Computed values

Crystal & Space group & Theory & Result \\
\hline
CrRh$_{4}$IrGa$_{2}$ & #123 & r2SCAN with spin–orbit coupling & MAE/V -0.86 MJ/m³; MAE -0.59 meV per magnetic atom \\
CrF2 & P21/c & r2SCAN with spin–orbit coupling & MAE/V 0.89 MJ/m³; MAE 0.22 meV per magnetic atom; magnetocrystalline anisotropy field μ₀H_A 1.9 T; hardness parameter κ 0.89; upper bound on (BH)_max 282 kJ/m³; spin-only magnetisation 1.19 T \\
CoPt$_{2}$Cu & #47 & r2SCAN with spin–orbit coupling & MAE/V 3.09 MJ/m³; MAE 1.0 meV per magnetic atom; magnetocrystalline anisotropy field μ₀H_A 13 T; hardness parameter κ 3.33; upper bound on (BH)_max 70 kJ/m³; spin-only magnetisation 0.59 T \\
Ti$_{3}$Mn$_{3}$GeSi$_{2}$ & #189 & r2SCAN with spin–orbit coupling & MAE/V 0.25 MJ/m³; MAE 0.069 meV per magnetic atom; magnetocrystalline anisotropy field μ₀H_A 0.94 T; hardness parameter κ 0.84; upper bound on (BH)_max 89 kJ/m³; spin-only magnetisation 0.67 T \\
Ti$_{5}$Fe$_{4}$Co & #123 & r2SCAN with spin–orbit coupling & MAE/V 0.045 MJ/m³; MAE 0.0072 meV per magnetic atom; spin-only magnetisation 0.10 T \\
MnMo$_{2}$O$_{8}$ & #2 & r2SCAN with spin–orbit coupling & MAE/V 0.088 MJ/m³; MAE 0.076 meV per magnetic atom \\
TiMn$_{2}$Rh$_{3}$ & #123 & r2SCAN with spin–orbit coupling & MAE/V -2.58 MJ/m³; MAE -0.69 meV per magnetic atom \\
Mn$_{2}$IrSi & #216 & r2SCAN with spin–orbit coupling & MAE/V 17.3 MJ/m³; MAE 2.9 meV per magnetic atom \\
YTiMnSi$_{2}$ & #119 & r2SCAN with spin–orbit coupling & MAE/V 0.16 MJ/m³; MAE 0.089 meV per magnetic atom; magnetocrystalline anisotropy field μ₀H_A 1.8 T; hardness parameter κ 1.98; upper bound on (BH)_max 10 kJ/m³; spin-only magnetisation 0.23 T \\
Fe$_{2}$GeP & #14 & r2SCAN with spin–orbit coupling & MAE/V 0.27 MJ/m³; MAE 0.042 meV per magnetic atom \\
ZrCo$_{2}$Ni & #123 & r2SCAN with spin–orbit coupling & MAE/V 1.32 MJ/m³; MAE 0.22 meV per magnetic atom; magnetocrystalline anisotropy field μ₀H_A 8.2 T; hardness parameter κ 3.19; upper bound on (BH)_max 33 kJ/m³; spin-only magnetisation 0.40 T \\
Ba$_{2}$NiPd & #160 & r2SCAN with spin–orbit coupling & MAE/V 0.11 MJ/m³; MAE 0.098 meV per magnetic atom \\
Fe$_{6}$Zn$_{2}$C & #123 & r2SCAN with spin–orbit coupling & MAE/V 1.02 MJ/m³; MAE 0.11 meV per magnetic atom; hardness parameter κ 0.68; upper bound on (BH)_max 546 kJ/m³; spin-only magnetisation 1.66 T \\
MnIn$_{2}$TiO$_{6}$ & #146 & r2SCAN with spin–orbit coupling & MAE/V -0.026 MJ/m³; MAE -0.019 meV per magnetic atom; spin-only magnetisation 0.49 T \\
Mg2Co5PtB2 & P4/mbm & r2SCAN with spin–orbit coupling & MAE/V 5.89 MJ/m³; MAE 0.83 meV per magnetic atom; magnetocrystalline anisotropy field μ₀H_A 34 T; hardness parameter κ 6.30; upper bound on (BH)_max 37 kJ/m³; spin-only magnetisation 0.43 T \\
RbLuMnS$_{3}$ & #63 & r2SCAN with spin–orbit coupling & MAE/V 0.046 MJ/m³; MAE 0.042 meV per magnetic atom \\
Fe$_{6}$NiIr & #123 & r2SCAN with spin–orbit coupling & MAE/V -2.89 MJ/m³; MAE -0.25 meV per magnetic atom; spin-only magnetisation 2.25 T \\
MgCoTeO6 & P312 & r2SCAN with spin–orbit coupling & MAE/V 0.19 MJ/m³; MAE 0.11 meV per magnetic atom \\
CaNi2Pt & R-3m & r2SCAN with spin–orbit coupling & MAE/V 1.28 MJ/m³; spin-only magnetisation 0.19 T \\
Mn$_{2}$VTe$_{4}$ & #12 & r2SCAN with spin–orbit coupling & MAE/V 0.83 MJ/m³; MAE 0.31 meV per magnetic atom; magnetocrystalline anisotropy field μ₀H_A 2.9 T; hardness parameter κ 1.42; upper bound on (BH)_max 103 kJ/m³; spin-only magnetisation 0.72 T \\
MgMnO2 & R-3m & r2SCAN with spin–orbit coupling & MAE/V 0.055 MJ/m³; MAE 0.014 meV per magnetic atom \\
K$_{3}$Ca(AsO$_{4}$)$_{2}$ & #12 & r2SCAN with spin–orbit coupling & MAE/V 0.0027 MJ/m³; MAE 0.0019 meV per magnetic atom; spin-only magnetisation 0.05 T \\
CaIrF$_{6}$ & #148 & r2SCAN with spin–orbit coupling & MAE/V -9.34 MJ/m³; MAE -7.0 meV per magnetic atom; spin-only magnetisation 0.10 T \\
NiAs-type FeSb & - & r2SCAN with spin–orbit coupling & MAE/V 1.97 MJ/m³; MAE 0.45 meV per magnetic atom \\